Formula & Space group & System & Functional & Remark & Result \\
\hline
cuprite (Cu$_2$O) & - & defect pair of a substitutional Cl impurity at the O site and a substitutional Zn impurity at the Cu site & HSE06 & the host may rearrange around Cl_O–Zn_Cu(-2) & magnetic moment (q = -2) 0 μB \\
hexagonal La$_2$O$_3$ & P$\bar{3}$m1 & defect pair of a substitutional Ge impurity at the La site and a substitutional Si impurity at the La site & HSE06 & some electrons of Ge_La–Si_La(-4) may be the host's own; Ge_La–Si_La(-4) may not be converged; the host may rearrange around Ge_La–Si_La(-4) & magnetic moment (q = -4) 0 μB \\
C & Fd-3m & N on C's site next to S on C's site & HSE06 & - & magnetic moment (q = +2) 1 μB; magnetic moment (q = +1) 0 μB \\
hexagonal GaN & - & defect pair of a substitutional Si impurity at the Ga site and the N vacancy & HSE06 & - & magnetic moment (q = +2) 0 μB; magnetic moment (q = +1) 1 μB; magnetic moment (q = 0) 0 μB \\
alpha-quartz SiO$_2$ & P3$_2$21 & defect pair of a substitutional Al impurity at the Si site and Na at an interstitial site & HSE06 & the host may rearrange around Al_Si–Na_i(-2); some electrons of Al_Si–Na_i(-2) may be the host's own & magnetic moment (q = -2) 0 μB \\
MgO & Fm-3m & B on Mg's site next to N on O's site & HSE06 & B_Mg–N_O(+4) has rearranged away from the named sites; B_Mg–N_O(+4) may not be converged & magnetic moment (q = +4) 0 μB \\
monoclinic HfO2 & P21/c & Zr on Hf's site next to interstitial F & HSE06 & Zr_Hf–F_i can rearrange into a lower defect & magnetic moment (q = -1) 0 μB \\
wurtzite ZnO & P6$_3$mc & defect pair of a substitutional N impurity at the O site and a substitutional Na impurity at the Zn site & HSE06 & N_O–Na_Zn(+4) may not be converged & magnetic moment (q = +4) 0 μB \\